Computed values

We ran DFT-r2SCAN on V₅Se₄ in C2/m and found that its computed band gap is 0.00 eV. We ran DFT-PBEsol on Ba₃SrTaNbO₉ in P3m1 and found that its lowest optical phonon at the zone centre (negative if imaginary) is -108.6 cm⁻¹, its mean electronic relative permittivity is 4.511, its long-wavelength refractive index (mean over directions) is 2.124 and its birefringence (extraordinary less ordinary index) is -0.092. When LuTa₃O₉ in P2₁/m is calculated with HSEsol, the energy of formation is -3.21 eV per atom. We ran DFT-r2SCAN on Hg₂SeS₄ in C2 and found that its energy of formation is -0.08 eV per atom. When the Ba₄Mn₂TiSnO₁₁ (102) surface in P4₂/mmc is calculated with DFT-r2SCAN (remark: may be polar), the surface energy is 1.02 J/m². We ran DFT-r2SCAN on LaAu3Sn in Cmcm and found that its colour CIELAB (L*) is 83, its colour CIELAB (a*) is 1, its colour CIELAB (b*) is 6 and its colour CIELAB (C*) is 6. When La₅Co₂Au₂ in P-1 is calculated with DFT-r2SCAN, the electrons per atom (filled shells, Au 5d) is 9.5 and the band centre from the Fermi level (filled shells, Au 5d) is -5.00 eV. We ran DFT-r2SCAN on the L21 Cu₂MnIn (111) surface (terminated by a half-occupied layer of Mn, with Cu beneath) and found that its moment within spheres of topmost atoms (Mn) is 4.14 μB.